Computed values

1. CaIn2Bi2 in I4/mmm, no. 139: r2SCAN+rVV10 ratio of absorption cross-section to particle volume for a small sphere suspended in water at wavelengths of 400 to 700 nm 14 μm²/μm³, ratio of absorption cross-section to particle volume for a small sphere suspended in water at wavelengths of 700 to 1350 nm 6.4 μm²/μm³
2. Ba2BiPtO6 in Fm-3m: DFT (r2SCAN) theoretical band gap with SOC 0.00 eV
3. Zn2Cu in P4/nmm, no. 129, (001) biaxial strain, ε = -1.2%: vdW-DF-cx average DOS within approximately ±0.2 eV of the Fermi level 0.217 states/eV per atom
4. SrAuO2 in R-3m, no. 166: DFT (PBEsol) atomic volume 19 A^3/atom